Q: What does r²SCAN+rVV10 give for AuSbS3 (P21/c)?
A: The calculated least direct gap slope with log volume is 1.86 eV and the hydrostatic bulk modulus is 16.6 GPa.

Q: What does r²SCAN give for Ag2 S3 Si1 (Cmc2$_1$)?
A: The calculated least direct gap slope with log volume is -2.09 eV and the hydrostatic bulk modulus is 54.3 GPa.

Q: What does r²SCAN+rVV10 give for Al1 Ga1 Mn1 Se4 (I$\bar{4}$)?
A: The calculated least direct gap slope with log volume is 1.24 eV, the log moment slope with log volume is 0.05 and the hydrostatic bulk modulus is 41.0 GPa.

Q: What does r²SCAN+rVV10 give for AgVO3·H2O (Pnma)?
A: The calculated least direct gap slope with log volume is 0.29 eV and the hydrostatic bulk modulus is 21.9 GPa.

Q: What does r²SCAN give for Ce3ZnAlS7 (P63)?
A: The calculated least direct gap slope with log volume is 1.88 eV, the log moment slope with log volume is 0.12 and the hydrostatic bulk modulus is 54.1 GPa.